Computed values

With r2SCAN with independent particles and HSE06's gap, we obtain for Gd2Zr2O7 pyrochlore (gap: HSE06, wavelength: 589, thickness: 500) an abs. coeff. (589 nm) of 0.00 per μm, a maximum theoretical power conversion efficiency (PCE) of a solar absorber layer 500 nm thick of 0.0 %, a high-frequency dielectric constant ε_∞ in the independent-particle approximation of 4.19 and an Abbe no. of 39.0.